{"formula": "Gd₂Si₂O₇", "sg": "P2₁/c", "xc": "r²SCAN", "hole effective mass at 20 degrees from the crystallographic a direction [m_0]": 3.1, "effective mass of holes at 20° to the ab-plane normal [m_0]": 7.9, "hole effective mass along the b axis [m_0]": 11}
{"formula": "Cs2TlPaS4", "sg": "P2/m", "xc": "r²SCAN+rVV10", "hole effective mass at 8 degrees from the crystallographic a direction [m_0]": 0.46, "hole effective mass along the b axis [m_0]": 0.81, "effective mass of holes at 8° to the ab-plane normal [m_0]": 3.8}
{"formula": "YClF2", "sg": "Cmcm", "xc": "r²SCAN", "m*h,∥c [m_0]": 0.84, "hole effective mass along the b axis [m_0]": 16, "m*h,a [m_0]": 32}
{"formula": "NaZnSiO₃(OH)", "sg": "P2₁2₁2₁", "xc": "r²SCAN", "m*h,∥c [m_0]": 1.9, "hole effective mass along the b axis [m_0]": 3.3, "m*h,a [m_0]": 8.1}
{"formula": "Tl₄SnTe₃", "sg": "I4/mcm", "xc": "r²SCAN+rVV10", "hole eff. mass (ab plane) [m_0]": 0.27, "m*h,∥c [m_0]": 0.19}
{"formula": "SrGe₆N₈", "sg": "Imm2", "xc": "r²SCAN", "m*h,a [m_0]": 0.72, "m*h,∥c [m_0]": 4.7, "hole effective mass along the b axis [m_0]": 8.3}
{"formula": "C12H8N2O4Pd", "sg": "P21/c", "xc": "r²SCAN+rVV10", "m*h,a [m_0]": 0.82}
{"formula": "PmTeCl", "sg": "P4/nmm", "xc": "r²SCAN+rVV10", "hole eff. mass (ab plane) [m_0]": 0.30, "m*h,∥c [m_0]": 2.4}
{"formula": "Bi2PdAuO6", "sg": "P21/c", "xc": "r²SCAN", "hole effective mass at 10 degrees from the crystallographic a direction [m_0]": 2.7, "hole effective mass along the b axis [m_0]": 3.9, "effective mass of holes at 10° to the ab-plane normal [m_0]": 8.6}
{"formula": "Ba3CeSe7", "sg": "Imm2", "xc": "r²SCAN+rVV10", "hole effective mass along the b axis [m_0]": 1.4, "m*h,a [m_0]": 1.8, "m*h,∥c [m_0]": 18}
{"formula": "Ca₇ZrN₆", "sg": "Ibam", "xc": "r²SCAN", "m*h,∥c [m_0]": 2.6, "m*h,a [m_0]": 3.1, "hole effective mass along the b axis [m_0]": 3.3}
{"formula": "PtPS", "sg": "Pbcn", "xc": "r²SCAN+rVV10", "m*h,a [m_0]": 1.0, "hole effective mass along the b axis [m_0]": 1.3, "m*h,∥c [m_0]": 3.8}
{"formula": "Li₄CrAsO₆", "sg": "C2", "xc": "r²SCAN+U", "m*h,a [m_0]": 3.6, "mh* (⊥ ab plane) [m_0]": 18, "hole effective mass along the b axis [m_0]": 21}
{"formula": "C6H4CdN4S2", "sg": "P21/m", "xc": "r²SCAN+rVV10", "hole effective mass mh* at 10° from the (100) normal [m_0]": 1.2, "hole effective mass along the b axis [m_0]": 2.7, "valence-band hole effective mass at an angle of 10° to c [m_0]": 9.8}
{"formula": "C₃H₉Al₃NO₁₄P₃", "sg": "Cc", "xc": "r²SCAN+rVV10", "m*h,∥c [m_0]": 7.9, "hole effective mass along the b axis [m_0]": 39}
{"formula": "Cs₂CuBr₂Cl₂", "sg": "Cmce", "xc": "r²SCAN+rVV10", "m*h,∥c [m_0]": 1.9, "hole effective mass along the b axis [m_0]": 1.9, "m*h,a [m_0]": 28}
{"formula": "C9H11Cl3N2O5", "sg": "P-1", "xc": "r²SCAN+rVV10", "hole effective mass at 2 degrees from the crystallographic a direction [m_0]": 2.0, "effective mass of holes at 13° to the ab-plane normal [m_0]": 14}
{"formula": "K₂DySbTe₄", "sg": "P2/m", "xc": "r²SCAN+rVV10", "m*h,a [m_0]": 0.43, "hole effective mass along the b axis [m_0]": 1.0, "mh* (⊥ ab plane) [m_0]": 9.3}
{"formula": "Li₄SiO₄", "sg": "Cmcm", "xc": "r²SCAN", "m*h,∥c [m_0]": 2.3, "m*h,a [m_0]": 7.3, "hole effective mass along the b axis [m_0]": 11}
{"formula": "Pb₂ScInBr₈", "sg": "P2/m", "xc": "r²SCAN+rVV10", "hole effective mass along the b axis [m_0]": 0.36, "effective hole mass mh parallel to [101̄] [m_0]": 1.1, "hole effective mass along a direction 4° from [101] [m_0]": 5.5}
{"formula": "SbHCl₆", "sg": "P1̄", "xc": "r²SCAN+rVV10", "mh* (⊥ ac plane) [m_0]": 3.4, "hole effective mass along a direction 7° from [101̄] [m_0]": 10, "hole effective mass at 17 degrees from the crystallographic a direction [m_0]": 46}
{"formula": "C12H8N4Nd2O14", "sg": "C2/c", "xc": "r²SCAN+rVV10", "valence-band hole effective mass at an angle of 4° to c [m_0]": 2.4, "hole effective mass along the b axis [m_0]": 4.3, "hole effective mass mh* at 4° from the (100) normal [m_0]": 12}
{"formula": "C₁₈H₁₆CoN₆O₂S₂", "sg": "P1̄", "xc": "r²SCAN+rVV10", "effective hole mass mh parallel to [111] [m_0]": 3.5, "hole effective mass at 16 degrees from the crystallographic a direction [m_0]": 48}
{"formula": "K₄Ni₃F₁₀", "sg": "I4/mmm", "xc": "r²SCAN+U", "hole eff. mass (ab plane) [m_0]": 32}
{"formula": "Cs₂WSCl₅", "sg": "I4mm", "xc": "r²SCAN+U+rVV10", "hole eff. mass (ab plane) [m_0]": 14, "m*h,∥c [m_0]": 9.4}
{"formula": "C₂₀H₁₄N₆PdS₄", "sg": "P1̄", "xc": "r²SCAN+rVV10", "hole effective mass at 8 degrees from the crystallographic a direction [m_0]": 5.0, "effective mass of holes at 14° to the ab-plane normal [m_0]": 7.7, "effective hole mass at 10 degrees from the direction perpendicular to the a–c plane [m_0]": 14}
{"formula": "AgInGeTe₄", "sg": "I4̄", "xc": "r²SCAN+rVV10", "hole eff. mass (ab plane) [m_0]": 0.49, "m*h,∥c [m_0]": 0.55}
{"formula": "Na₆CrP₄", "sg": "P6₃mc", "xc": "r²SCAN", "hole eff. mass (ab plane) [m_0]": 2.1, "m*h,∥c [m_0]": 1.9}
{"formula": "Tl4SmY3S8", "sg": "R-3m", "xc": "r²SCAN+rVV10", "hole eff. mass (ab plane) [m_0]": 0.58, "m*h,∥c [m_0]": 0.21}
{"formula": "Cs₂RaI₄", "sg": "C2/m", "xc": "r²SCAN+rVV10", "hole effective mass along a direction 12° from [101̄] [m_0]": 0.56, "hole effective mass along the b axis [m_0]": 2.2, "hole effective mass along a direction 7° from [101] [m_0]": 3.9}
{"formula": "ZnSb2O(PO4)2", "sg": "P212121", "xc": "r²SCAN", "hole effective mass along the b axis [m_0]": 2.1, "m*h,a [m_0]": 2.3, "m*h,∥c [m_0]": 21}
{"formula": "LiBa₂GeH", "sg": "P2₁/m", "xc": "r²SCAN+rVV10", "hole effective mass along the b axis [m_0]": 0.43, "valence-band hole effective mass at an angle of 3° to c [m_0]": 0.74, "hole effective mass mh* at 3° from the (100) normal [m_0]": 3.6}